{"formula": "Pnma Co2Si(101) on P21/m HfSe3(001)", "xc": "r2SCAN+rVV10", "shortest distance across [Å]": 2.17, "interface dipole [eV]": 0.19}
{"formula": "MoO3", "sg": "#161", "case": "hole-type charge carriers", "xc": "r2SCAN + SOC", "Seebeck coefficient at 900 K (doping 1e+18 per cm³) [μV/K]": 891, "Seebeck coefficient at 900 K (doping 1e+19 per cm³) [μV/K]": 692, "Seebeck coefficient at 900 K (doping 1e+20 per cm³) [μV/K]": 494, "Seebeck coefficient at 900 K (doping 1e+21 per cm³) [μV/K]": 294}